{"formula": "MgCdTe2 on In2AsSb at +0% strain, anion first", "xc": "HSE06 with PBE spin-orbit shift and PBE potential alignment", "remark": "positive if it keeps its carrier in the second material", "valence-band offset ΔEv [eV]": 0.559, "conduction-band offset ΔEc [eV]": 1.59}
{"formula": "cation-first junction between Cd4S3Te and underlying Ga3InAs3Sb held at −1.5% strain", "xc": "VASP (LAK)", "remark": "positive if it keeps its carrier in the second material", "valence-band offset ΔEv [eV]": 1.37, "conduction-band offset ΔEc [eV]": -0.579}
{"formula": "GaInPSb on InAs at −0.8% strain, cation first, with P–Ga pairs", "xc": "HSE06 with PBE spin-orbit shift and PBE potential alignment", "remark": "positive if it keeps its carrier in the second material", "valence-band offset ΔEv [eV]": -0.307, "conduction-band offset ΔEc [eV]": 0.307}
{"formula": "Mg2Cd2Se3Te grown cation layer first on In2PAs strained by −0.6%, with As–Cd pairs incorporated", "xc": "VASP (PBE)", "remark": "positive if it keeps its carrier in the second material", "valence-band offset ΔEv [eV]": 0.876, "conduction-band offset ΔEc [eV]": 0.181}